1. InAlO3 (R3c): PBEsol unit cell volume (hexagonal axes, Z = 6) 305.6 Å³, volume per atom 10.19 Å³
2. SnHgS2 (R-3m): HSE06 unit cell volume (hexagonal axes, 12 atoms) 339.8 Å³
3. rutile TiO2 (P42/mnm): PW91 unit cell volume 63.88 Å³, number of atoms in the cell 6
4. Hf3NbC4 (Pmmm): r2SCAN-L unit cell volume 97.12 Å³, number of atoms in the cell 8
5. Sc4MgZn3Sn4 (Imm2): PBEsol unit cell volume 476.7 Å³, number of formula units Z 2
6. Fe2Al (I4/mmm): r2SCAN unit cell volume (6 atoms) 74.40 Å³, volume per atom 12.40 Å³
7. TiGeO4 (Cmmm): PBEsol unit cell volume (12 atoms) 119.0 Å³
8. Cr2VTe4 (C2/m): MACE-MPA-0 (machine-learned potential) unit cell volume (Z = 2) 340.4 Å³
9. CrMnCoSi (F-43m): PBEsol (remark: doubtful) unit cell volume 175.0 Å³, number of formula units Z 4, volume per atom 10.94 Å³
10. CdZnSe2 (P-4m2): PBE unit cell volume (4 atoms) 105.7 Å³
11. La3BiS6 (Cmc21): r2SCAN+rVV10 unit cell volume 1091 Å³, number of formula units Z 4
12. ZrAuGa (P63/mmc): PET-OMat-S (machine-learned potential) unit cell volume (6 atoms) 110.0 Å³
13. MnRu4CuGa2 (P4/mmm): LDA unit cell volume (Z = 1) 101.1 Å³
14. Sr2Zn3As2O2 (I4/mmm): r2SCAN+rVV10 unit cell volume 311.2 Å³, number of formula units Z 2
15. Ba2Pd2SeS3 (C2): r2SCAN unit cell volume 850.0 Å³, number of atoms in the cell 32
16. Sc3PdPt2 (P-3m1): r2SCAN unit cell volume (Z = 1) 106.4 Å³
17. Cr2Pd5Pt5 (C2/m): r2SCAN unit cell volume (24 atoms) 355.9 Å³, volume per atom 14.83 Å³
18. Sc2MnFeIr2Al2 (P-4m2): rVV10 unit cell volume 120.4 Å³, number of formula units Z 1
19. HoAgZrS4 (Imma): r2SCAN unit cell volume (28 atoms) 657.4 Å³
20. Sc3TiSn2N2 (P3m1): r2SCAN unit cell volume 129.8 Å³, number of formula units Z 1
21. Mo3SnS8 (Imm2): PBE+D3(BJ) unit cell volume (Z = 2) 445.8 Å³
22. tetragonal TlS (I4/mcm): PBEsol unit cell volume 402.3 Å³, number of formula units Z 8
23. InSb: r2SCAN0 unit cell volume 274.9 Å³, number of atoms in the cell 8
24. RbRh2O4 (P2/m): r2SCAN unit cell volume (7 atoms) 107.3 Å³
25. GeSSe (Pc): PET-OMAD-S+D3(BJ) (machine-learned potential) unit cell volume (12 atoms) 273.7 Å³, volume per atom 22.81 Å³
26. LiSr15(O2)16 (Cm): r2SCAN0 unit cell volume 1314 Å³, number of formula units Z 2, volume per atom 13.69 Å³
27. jadarite NaLiHSiB3O8: vdW-DF3-opt2 unit cell volume 591.0 Å³, number of atoms in the cell 60, volume per atom 9.850 Å³
28. CsZnSbBr4Cl2 (C2): PBEsol unit cell volume 644.9 Å³, number of atoms in the cell 18, volume per atom 35.83 Å³
29. ZnAl3SiAs5 (R3m): r2SCAN unit cell volume (hexagonal axes, Z = 3) 676.2 Å³
30. Sr2CaAg (Cmcm): r2SCAN unit cell volume 639.4 Å³, number of atoms in the cell 16, volume per atom 39.96 Å³
31. EuPdGa3 (Cmcm): r2SCAN unit cell volume 388.2 Å³, number of formula units Z 4
32. CoFe (R-3m): MACE-MPA-0 (machine-learned potential) unit cell volume (hexagonal axes) 69.49 Å³, number of formula units Z 3, volume per atom 11.58 Å³